Within PBE, Mg2NiCu (Fm-3m) is found to have a bulk modulus K of 80 GPa.